chalcopyrite AgInS2 [I-42d], -1% [100] uniaxial strain by hybrid DFT (HSE06) (remark: without LO-TO splitting) → highest Γ-point phonon frequency 331 cm-1
alpha-Ti [P63/mmc], +1.2% biaxial strain in the (10-10) plane by DFT-PBEsol (remark: without LO-TO splitting) → highest Γ-point phonon frequency 174 cm-1